HSE06 gives Pb(OH)Cl (Pnma) a calculated minimum direct energy gap of 4.50 eV, a calculated band-gap energy (incl. SOC) of 4.12 eV and a calculated smallest same-k valence-to-conduction gap with SOC of 4.17 eV.

r2SCAN predicts that ZrBe13 (Fm-3c) has a partial DOS of Zr 4d states at EF per eV and Zr atom of 0.87.

r2SCAN gives Ra3Bi2O6 (I4/mmm) an average Bader charge of Ra of 1.59 e, an average Bader charge of Bi of 1.72 e and an average Bader charge of O of -1.37 e.

HSE06+SOC gives Ba2TiSe3S (Immm) an intrinsic Seebeck coefficient at 300 K of -314 μV K⁻¹, an intrinsic Seebeck coefficient at 600 K of -169 μV K⁻¹ and an intrinsic Seebeck coefficient at 900 K of -120 μV K⁻¹.

HSE06 predicts that Pb4Zr3TiO12 (I4mm) has a calculated bandgap of 3.28 eV.

r2SCAN predicts that La3As5O12 (I-43m) has an occupation n_5d per La atom of 1.1, an occupied La 5d band center relative to the valence band maximum of -3.62 eV, an occupation n_4f per La atom of 0.2, an occupied La 4f band center relative to the valence band maximum of -2.69 eV, an occupation n_4s per As atom of 1.4 and an occupied As 4s band center relative to the valence band maximum of -7.28 eV.

r2SCAN gives BaMg2PtAl (P4/mmm) an absorptive part of the interband relative permittivity at 0.5 eV of 15, an absorptive part of the interband relative permittivity at 0.75 eV of 11, an absorptive part of the interband relative permittivity at 1 eV of 15, an absorptive part of the interband relative permittivity at 1.25 eV of 15, an absorptive part of the interband relative permittivity at 1.5 eV of 16 and an absorptive part of the interband relative permittivity at 2 eV of 18.

LDA gives VPd2 (Immm) a formation energy of -0.32 eV/atom.

r2SCAN+rVV10 gives amorphous Ga22Ge15Se63 (remark: a learned potential made the glass; this method failed its lab check; its conductivities tend to be low) a kAF (T = 300 K) of 0.190 W/(m·K) and a Dth at 300 K of 0.136 mm²/s.

r2SCAN+rVV10 predicts that C9H16DyNaO9 (P-1) has an effective hole mass parallel to a of 15 mₑ.

r2SCAN predicts that Ti2PdPt9 (P4/mmm) has a maximum ρλ over the transport axes of 18.4 ×10⁻¹⁶ Ω m².

r2SCAN predicts that Cs2KRh(CN)6 (P21/c) has an rms vibrational amplitude of N in the a direction at 298 K of 0.228 Å, a b-axis RMS displacement of N at 298 K of 0.220 Å and a square root of the c-axis mean-square displacement (MSD) of N at 298 K of 0.245 Å.

r2SCAN predicts that Ti4MnCu3 (P4/mmm) has a density of electronic states g(E) within roughly 0.2 eV on either side of the Fermi level of 0.700 states/eV per atom, a spin polarization P close to the Fermi level of 2.92 % and a maximum local spin moment of 0.821 Bohr magnetons.

r2SCAN gives PaFeAsN (P4/nmm) a m(Pa) of 0.04 Bohr magnetons and a m(Fe) of 2.93 Bohr magnetons.

r2SCAN+rVV10 predicts that Ni5Zn3GaAs (Cm) has a formation energy of -0.26 eV/atom.

PBEsol predicts that orthorhombic tridymite (SiO2) (C2221) (-1% equibiaxial strain in (001)) has a minimum optical phonon frequency ω_min at the Γ point (imaginary modes negative) of 40.72 1/cm.

r2SCAN+rVV10 gives C8H4B2S6 (P21/c) an energy above the convex hull of 234 meV/atom, a cohesive energy of 5.07 eV/atom and a ρ_calc of 1.77 g cm⁻³.

r2SCAN gives Pd5AuAs (P4/mmm) an absorptive part of the interband relative permittivity at 0.5 eV of 48, an absorptive part of the interband relative permittivity at 0.75 eV of 80, an absorptive part of the interband relative permittivity at 1 eV of 56, an absorptive part of the interband relative permittivity at 1.25 eV of 28, an absorptive part of the interband relative permittivity at 1.5 eV of 22 and an absorptive part of the interband relative permittivity at 2 eV of 17.

r2SCAN+rVV10 predicts that BaC4O4 (I4/mcm) (remark: with a line 89% as strong at 161 cm⁻¹) has a phonon frequency ω of the strongest Raman-active mode with 120 < ω < 400 cm⁻¹ of 193 1/cm.

r2SCAN predicts that CaSiF6·2H2O (P21/c) has an energy above the convex hull of 0.0 meV/atom, a cohesive energy of 4.55 eV/atom and a ρ_calc of 2.70 g cm⁻³.

r2SCAN predicts that K4V2O3(SO4)4 (P-1) has a pressure derivative of the band gap of 12.0 meV/GPa, a calculated derivative of the band gap with respect to ln V of -0.27 eV, a calculated V(∂Eg^dir/∂V) of -0.31 eV and an incompressibility K of 22.5 GPa.

r2SCAN gives Sr4RhTaO8 (Cmmm) an energy above the convex hull of 0.0 meV/atom, a cohesive energy of 5.93 eV/atom, a ρ_calc of 6.42 g cm⁻³ and a formation enthalpy with spin-orbit coupling of -2.842 eV/atom.

r2SCAN gives Cd2Zn4S5Se (R3m) a cell length a of 3.931 Å and a c-axis lattice parameter of 58.90 Å.

r2SCAN predicts that a nearest-neighbor H(i)–v(Hf) pair in baddeleyite-type HfO2 (remark: the host may rearrange around v_Hf–H_i(-5); v_Hf–H_i(-5) may not be converged) has an ε(3−/5−) − Ev of 4.49 eV.

r2SCAN+rVV10 gives AgW2O2F9 (P2/c) a shortest W–O distance of 1.68 Å, a shortest W–F distance of 1.86 Å and a shortest Ag–F distance of 2.54 Å.

r2SCAN predicts that Y7Ge3N2 (Cmmm) has a maximum ρλ over the transport axes of 23.9 ×10⁻¹⁶ Ω m².

r2SCAN+rVV10 gives La2ZrSe5 (Pnma) an elastic constant C11 of 92.5 GPa, an elastic constant C12 of 64.6 GPa, an elastic constant C13 of 34.1 GPa, an elastic constant C22 of 139 GPa, an elastic constant C23 of 63.5 GPa and an elastic constant C33 of 116 GPa.

r2SCAN+U predicts that SrV2O5 (Pmmn) (gap: HSE06, wavelength: 589, thickness: 500) has a calculated EP at the smallest direct gap of 0.00 eV.

HSE06 predicts that CaLa7Y24O48 (R-3) has a ρ_calc of 5.22 g cm⁻³ and an energy relative to the most stable decomposition products of 49 meV/atom.

r2SCAN+rVV10 predicts that BiMgInCl6 (P-31c) has a VB1–VB2 splitting of 0.35 eV.

HSE06 predicts that a random alloy of CdTe0.371Se0.629 (F-43m) has a calculated bandgap of 1.43 eV.

rev-vdW-DF2 gives a 2D sheet of NbSeTe a density of electronic states g(E) within roughly 0.2 eV on either side of the Fermi level of 1.055 states/eV per atom.